First-principles data

At the r²SCANh level, BaMg2Sb2 in P-3m1 shows a volume of the conventional unit cell of 162.2 Å³ and a number of atoms in the cell of 5. According to LDA, Cd6SeSTe4 in P3 has a unit cell volume of 365.5 Å³ and a number of atoms in the cell of 12. According to r²SCAN+U, Li2CuVO4 in Pna21 has a conventional cell volume (Z = 4) of 346.2 Å³ and a volume per atom of 10.82 Å³. According to LC-ωPBE, Mg5SSe4 in I4/mmm has a conventional cell volume of 388.3 Å³, a number of formula units Z of 2 and a volume per atom of 19.41 Å³. At the PET-MAD-S 1.6+D3(BJ) (machine-learned potential) level, Sn2PAs in R3m shows a unit cell volume (hexagonal axes) of 377.7 Å³ and a number of formula units Z of 3. According to MACE-MPA-0+D3(BJ) (machine-learned potential), La2YAlO6 in P3m1 has a conventional cell volume of 136.6 Å³, a number of atoms in the cell of 10 and a volume per atom of 13.66 Å³. At the r2SCAN level, TeO3 in R-3c shows a unit-cell volume (hexagonal axes) of 276.9 Å³ and a number of formula units Z of 6. At the SevenNet-l3i5 (machine-learned potential) level, ZnHfO3 in R-3 shows a conventional cell volume (hexagonal axes, Z = 6) of 357.6 Å³. At the LDA level, InGa6As6Sb in R3m shows a unit-cell volume (hexagonal axes) of 989.2 Å³ and a number of atoms in the cell of 42. According to MACE-MPA-0 (machine-learned potential), ilmenite-type lithium metatantalate has a cell volume V (hexagonal axes, 30 atoms) of 347.8 Å³. According to r2SCAN, Ni3PtSi2 in P4mm has a unit cell volume of 72.06 Å³ and a number of atoms in the cell of 6. According to r2SCAN, ScNiAs in P63mc has a cell volume of 190.7 Å³ and a number of atoms in the cell of 12.